Computed values

| compound | space group | case | method | remark | result |
|---|---|---|---|---|---|
| ordered Hf₀.₅Zr₀.₅O₂ | Pc, monoclinic | Y–Mg defect pair (Y_Hf–Mg_Hf), ordered arrangement of the alloy atoms | HSE06 | Mg_Hf–Y_Hf(-3) can rearrange into a lower defect; Mg_Hf–Y_Hf can rearrange into a lower defect | association energy for Mg_Hf²⁻ + Y_Hf⁻ → (Mg_Hf-Y_Hf)³⁻ (isolated defects minus complex) -0.27 eV |
| Mg3Nd | Fm-3m | - | r2SCAN | - | lowest ω_opt(Γ) (< 0 if imaginary) 164.0 cm^-1 |
| TbAl4 | Imma | (121) surface | r2SCAN | - | surface energy per unit area 1.12 J/m2 |
| cesium gold bromide Cs₃Au₂Br | Immm, orthorhombic | - | vdW-DF3-opt1 | - | lowest ω_opt(Γ) (< 0 if imaginary) 23.21 cm^-1 |
| Rb₂PbGeBr₆ | R-3, rhombohedral | at 3 gigapascals | r2SCAN | - | lowest ω_opt(Γ) (< 0 if imaginary) 12.38 cm^-1; direction-averaged optical dielectric constant 5.122; static refractive index n(0) averaged over directions 2.263 |
| SrCuMn2Se4 | Cmcm | - | r2SCAN | - | shear modulus of elasticity 14.6 GPa; modulus of elasticity 40.4 GPa; Poisson's ratio 0.39; crystallographic density Dx 5.50 g/cm3; bulk modulus under hydrostatic loading 58.4 GPa; universal anisotropy index A^U 4.1 |
| Ge3SeS2 | P21/m | - | r²SCAN with spin–orbit coupling | The undoped crystal's own electrons and holes change the coefficient by 10 μV/K or more up to 10¹⁸ per cm³ at 600 K and up to 10¹⁹ at 900 K, and the second set's often at heavier doping and lower temperature too. Those values, of which some even have their sign reversed, hang on the gap, and on giving electrons and holes the same relaxation time. r2SCAN usually makes a gap too narrow. HSE06 gives these bands a gap of 0.88 eV | intrinsic thermopower along the most conductive direction at 300 K -520 μV/K; intrinsic thermopower along the most conductive direction at 600 K -282 μV/K; intrinsic thermopower along the most conductive direction at 900 K -212 μV/K; intrinsic Seebeck coefficient along the second most conductive axis at 300 K -769 μV/K; intrinsic Seebeck coefficient along the second most conductive axis at 600 K -373 μV/K; intrinsic Seebeck coefficient along the second most conductive axis at 900 K -229 μV/K |
| Tl₂HSBr | P4mm, tetragonal | cell parameters taken from Tl₂HSI | DSH | - | calculated bandgap energy 2.87 eV |